| compound | symmetry | method | remark | result |
|---|---|---|---|---|
| trigonal MoPt₂Se₃Te₃ | P3m1, No. 156 | rev-vdW-DF2 | - | unit-cell volume 209.4 Å³; number of atoms in the cell 9 |
| tetragonal Au₂Sc | I4/mmm, No. 139 | SevenNet-l3i5 (machine-learned potential) | - | unit-cell volume 112.9 Å³; number of atoms in the cell 6 |
| cubic Ga₅O₁₂Sc₃ | Ia3̄d, No. 230 | r2SCAN | - | unit-cell volume 1706 Å³; number of atoms in the cell 160 |
| ScInS3 | P21/m | rVV10 | - | unit-cell volume (10 atoms) 250.5 Å³ |
| rhombohedral GeSY₂ | R3̄m, No. 166 | r2SCAN+rVV10 | - | unit-cell volume (hexagonal axes) 280.2 Å³; number of formula units Z 3 |
| Fe3NiP4 | Pm | PBEsol | - | unit-cell volume 90.12 Å³; number of atoms in the cell 8 |
| AuGaO2 | P63/mmc | r2SCAN | - | unit-cell volume (8 atoms) 96.16 Å³ |
| trigonal CHf₂ | P3̄m1, No. 164 | HSE06 | - | unit-cell volume 49.69 Å³; number of formula units Z 1 |
| orthorhombic AlAs₂Ti₅Zr | Amm2, No. 38 | PBEsol | - | unit-cell volume 300.4 Å³; number of formula units Z 2; volume per atom 16.69 Å³ |
| rhombohedral BCa₂FO₃ | R3̄c, No. 167 | B3LYP | - | unit-cell volume (hexagonal axes, 42 atoms) 942.1 Å³ |
| monoclinic SSe₃TeZn₅ | Cm, No. 8 | Stillinger-Weber (force field) | - | unit-cell volume 468.0 Å³; number of formula units Z 2 |
| tetragonal BrClCs₂ | P4/mmm, No. 123 | revPBE+D3 | - | unit-cell volume 165.7 Å³; number of atoms in the cell 4 |
| ZnSe | R3m | r2SCAN | - | unit-cell volume (hexagonal axes) 409.4 Å³; number of atoms in the cell 18; volume per atom 22.75 Å³ |
| Mo3NbSe8 | P-6m2 | GFN1-xTB (tight binding) | doubtful: it relaxed to a cell whose proportions differ from the given one's by over 8% | unit-cell volume (Z = 1) 230.2 Å³ |
| rock-salt VH | Fm-3m | PBE | - | unit-cell volume (8 atoms) 61.28 Å³ |
| orthorhombic CuMnS₄Zr | Imma, No. 74 | r2SCAN | - | unit-cell volume 538.2 Å³; number of formula units Z 4 |
| tetragonal Au₂BiSr₂ | P4/mbm, No. 127 | r2SCAN | - | unit-cell volume (Z = 2) 286.8 Å³ |
| tetragonal CuP₂Si | I4̄2d, No. 122 | r2SCAN | - | unit-cell volume 283.6 Å³; number of atoms in the cell 16 |
| hexagonal Cl₇Na₃U | P6₃mc, No. 186 | r2SCAN+rVV10 | - | unit-cell volume 543.0 Å³; number of atoms in the cell 22; volume per atom 24.68 Å³ |
| monoclinic tungsten oxytribromide (WOBr₃) | C2/m, No. 12 | r2SCAN+rVV10 | - | unit-cell volume (20 atoms) 519.4 Å³ |
| monoclinic AuFe₂KTe₄ | P2, No. 3 | r2SCAN+rVV10 | - | unit-cell volume (8 atoms) 257.3 Å³ |
| trigonal Co₅IrNi₄ | P3m1, No. 156 | PBEsol | - | unit-cell volume (Z = 1) 109.6 Å³ |
| tetragonal CaO₆Sn₂Sr | P4/mmm, No. 123 | r2SCAN | - | unit-cell volume 131.7 Å³; number of formula units Z 1; volume per atom 13.17 Å³ |
| orthorhombic Au₈In₂PbSb₄Sn | Cmmm, No. 65 | PBEsol | - | unit-cell volume 729.6 Å³; number of atoms in the cell 32; volume per atom 22.80 Å³ |
| cubic BaSr₃Te₄ | Pm3̄m, No. 221 | PET-OMAD-S (machine-learned potential) | - | unit-cell volume 301.0 Å³; number of formula units Z 1; volume per atom 37.62 Å³ |
| orthorhombic F₅RbTe | Cmcm, No. 63 | r2SCAN | - | unit-cell volume (Z = 4) 546.6 Å³ |
| orthorhombic GdPd | Cmcm, No. 63 | rVV10 | - | unit-cell volume (Z = 4) 188.3 Å³ |
| tetragonal rubidium niobate (RbNbO₃) | P4mm, No. 99 | MACE-MPA-0 (machine-learned potential) | - | unit-cell volume (Z = 1) 90.00 Å³ |
| orthorhombic calcium iodide (CaI₂) | Pnma, No. 62 | LDA | - | unit-cell volume (12 atoms) 445.3 Å³ |
| orthorhombic HfSi₄Ti₂Zr | Pmmm, No. 47 | PBEsol | - | unit-cell volume (8 atoms) 125.6 Å³ |
| rhombohedral BiO₃Y | R3c, No. 161 | HSE06 | - | unit-cell volume (hexagonal axes) 490.5 Å³; number of atoms in the cell 30 |
| cubic sodium bismuthide | - | r2SCAN | - | unit-cell volume 440.1 Å³; number of formula units Z 4 |